{"formula": "orpiment (As2S3)", "experiment": "As2S3 (amorphous): shear modulus = 6 GPa; As2S3 (amorphous, glass): Young's modulus = 16 GPa", "xc": "r2SCAN+rVV10", "shear modulus of elasticity [GPa]": 14, "Young's modulus E [GPa]": 34}
{"formula": "HfFeNi4", "sg": "R3m", "xc": "DFT-HSE06", "magnetization M [Bohr magnetons per atom]": 0.87}
{"formula": "cubic diamond (C)", "case": "P–Be complex (P_C–Be_C)", "xc": "DFT-HSE06", "remark": "shallow levels aren't counted", "max. stable charge state [e]": 1, "lowest stable charge state [e]": -1}
{"formula": "ordered Mg0.8Hg0.2S", "sg": "R3m", "case": "at 300 K", "xc": "DFT-r2SCAN", "phonon frequency at 50% of cumulative κ_lat (grain size 100 nm) [cm-1]": 112, "phonon frequency at 90% of cumulative κ_lat (grain size 100 nm) [cm-1]": 182}
{"formula": "Hf3SiO8", "sg": "I-42m", "xc": "DFT-HSE06", "theoretical minimum direct band gap [eV]": 6.58}
{"formula": "SrIr3B2", "sg": "P6/mmm", "xc": "DFT-r2SCAN", "4d-projected local density of states at the Fermi level per eV per strontium atom": 0.15, "5d-projected local density of states at the Fermi level per eV per iridium atom": 0.16, "2p-projected local density of states at the Fermi level per eV per boron atom": 0.096}
{"formula": "CaO2", "sg": "Pa-3", "experiment": "CaO2 (CaC2 type, I4/mmm): formation enthalpy = -157.5 kcal/mol, or -2.277 eV/atom (298 K)", "xc": "DFT-PBEsol", "ΔE_f [eV per atom]": -2.04}
{"formula": "NbVPt2", "sg": "P4/mmm", "xc": "DFT-r2SCAN", "shear modulus of elasticity [GPa]": 136, "Young's modulus E [GPa]": 347, "Poisson's ratio": 0.27, "density ρ [g/cm3]": 14.7, "incompressibility K [GPa]": 256, "universal elastic anisotropy (A_U)": 0.83}
{"formula": "β-Zn2P2O7", "sg": "C2/m", "xc": "DFT-r2SCAN", "remark": "doubtful: two programs disagree under PBEsol; without LO-TO splitting", "ω_max(Γ) [cm-1]": 1122}
{"formula": "Li2RaMnV2O8", "sg": "P-3", "xc": "r2SCAN+U", "asymptotic Curie temperature [K]": -2.4}
{"formula": "DyHf3Ir2", "sg": "Pmc21", "xc": "DFT-r2SCAN", "width of the photon-energy interval showing hyperbolic behaviour [eV]": 0.00, "chroma C*": 4, "CIELAB lightness": 74, "a*": -2, "colour coordinate b*": 4, "lowest plasma energy E_p over electric-field directions [eV]": 2.24}
{"formula": "KIn4", "sg": "I4/mmm", "xc": "DFT-r2SCAN", "σ_abs/V for a small spherical nanoparticle in water at λ = 400–700 nm [μm²/μm³]": 16, "σ_abs/V for a small spherical nanoparticle in water at λ = 700–1350 nm [μm²/μm³]": 4.9}